MgCa<sub>2</sub>Cl<sub>6</sub> (C2/m) / r²SCAN+rVV10 / mean Bader atomic volume of calcium: 13.0 Å^3 / mean Bader atomic volume of magnesium: 5.7 Å^3 / mean Bader atomic volume of chlorine: 33.3 Å^3
SiS2-type BeI<sub>2</sub> / r²SCAN+rVV10 / mean Bader atomic volume of beryllium: 2.6 Å^3 / mean Bader atomic volume of iodine: 49.6 Å^3
Cu<sub>2</sub>AsPO<sub>7</sub> (Cm) / r²SCAN+U / mean Bader atomic volume of copper: 10.1 Å^3 / mean Bader atomic volume of arsenic: 7.2 Å^3 / mean Bader atomic volume of phosphorus: 2.8 Å^3 / mean Bader atomic volume of oxygen: 13.8 Å^3
Sc2ZrFeCu2Al3 (Amm2) / r2SCAN / mean Bader atomic volume of scandium: 11.6 Å^3 / mean Bader atomic volume of zirconium: 15.8 Å^3 / mean Bader atomic volume of iron: 25.1 Å^3 / mean Bader atomic volume of copper: 23.7 Å^3 / mean Bader atomic volume of aluminum: 12.7 Å^3
Cu5Si (P-62m) / r2SCAN / mean Bader atomic volume of copper: 11.2 Å^3 / mean Bader atomic volume of silicon: 13.1 Å^3
Pt<sub>2</sub>Ba<sub>3</sub> (R-3c) / r2SCAN / mean Bader atomic volume of barium: 35.0 Å^3 / mean Bader atomic volume of platinum: 44.9 Å^3
Nb<sub>2</sub>Ta<sub>8</sub>Hf (C2/m) / r2SCAN / mean Bader atomic volume of hafnium: 15.8 Å^3 / mean Bader atomic volume of tantalum: 19.0 Å^3 / mean Bader atomic volume of niobium: 17.1 Å^3
Ga<sub>2</sub>SrO<sub>4</sub> (I-42d) / r2SCAN / mean Bader atomic volume of strontium: 15.8 Å^3 / mean Bader atomic volume of gallium: 8.9 Å^3 / mean Bader atomic volume of oxygen: 15.0 Å^3
Y<sub>2</sub>C<sub>2</sub>F (C2/c) / r2SCAN / mean Bader atomic volume of yttrium: 15.6 Å^3 / mean Bader atomic volume of carbon: 16.7 Å^3 / mean Bader atomic volume of fluorine: 15.2 Å^3
Ga<sub>4</sub>Rh<sub>2</sub>RuY (R-3m) / r2SCAN / mean Bader atomic volume of yttrium: 16.2 Å^3 / mean Bader atomic volume of ruthenium: 16.1 Å^3 / mean Bader atomic volume of rhodium: 19.9 Å^3 / mean Bader atomic volume of gallium: 14.5 Å^3
Fr2AlTe3O12 (R-3m) / r2SCAN / mean Bader atomic volume of francium: 34.8 Å^3 / mean Bader atomic volume of aluminum: 3.2 Å^3 / mean Bader atomic volume of tellurium: 8.4 Å^3 / mean Bader atomic volume of oxygen: 13.4 Å^3
Rh<sub>3</sub>Sr<sub>2</sub>Sb (P6<sub>3</sub>/mmc) / r2SCAN / mean Bader atomic volume of strontium: 17.1 Å^3 / mean Bader atomic volume of rhodium: 21.8 Å^3 / mean Bader atomic volume of antimony: 22.9 Å^3
AgNi<sub>2</sub>Ca<sub>6</sub> (Immm) / r2SCAN / mean Bader atomic volume of calcium: 18.8 Å^3 / mean Bader atomic volume of nickel: 36.0 Å^3 / mean Bader atomic volume of silver: 54.0 Å^3
Sc<sub>5</sub>As<sub>2</sub>S (Pnma) / r2SCAN / mean Bader atomic volume of scandium: 13.1 Å^3 / mean Bader atomic volume of arsenic: 30.2 Å^3 / mean Bader atomic volume of sulfur: 25.4 Å^3
GaPdNi<sub>3</sub>La (P2/m) / r2SCAN / mean Bader atomic volume of lanthanum: 20.0 Å^3 / mean Bader atomic volume of nickel: 13.3 Å^3 / mean Bader atomic volume of palladium: 19.3 Å^3 / mean Bader atomic volume of gallium: 13.8 Å^3
CdTlBr<sub>2</sub>Cl (P4/mmm) / r²SCAN+rVV10 / mean Bader atomic volume of thallium: 35.1 Å^3 / mean Bader atomic volume of cadmium: 15.6 Å^3 / mean Bader atomic volume of bromine: 35.1 Å^3 / mean Bader atomic volume of chlorine: 30.1 Å^3